Simulation summary

crystal & symmetry & theory & result \\
\hline
Al4AsSb3 & P3m1, trigonal & DFT (PBEsol) & wavenumber of the lowest-lying optical phonon at the Brillouin zone centre (negative if imaginary) 39.62 cm^-1; mean κ_lat (T = 300 K) 22.14 W/m-K; κ_ph(300 K) perpendicular to the c axis 23.91 W/m-K; lattice thermal conductivity parallel to c (300 K) 18.61 W/m-K; average lattice thermal conductivity of the isotopically pure crystal at room temperature 22.45 W/m-K \\
Sr2SnP2 & Immm, orthorhombic & PET-OMAD-S (machine-learned potential) & wavenumber of the lowest-lying optical phonon at the Brillouin zone centre (negative if imaginary) 105.1 cm^-1 \\
In2Al3P4As & R3m & PET-OMat-S (machine-learned potential) & wavenumber of the lowest-lying optical phonon at the Brillouin zone centre (negative if imaginary) 40.91 cm^-1 \\
MgRhZn & Amm2 & PET-OMAD-S (machine-learned potential) & wavenumber of the lowest-lying optical phonon at the Brillouin zone centre (negative if imaginary) 71.91 cm^-1 \\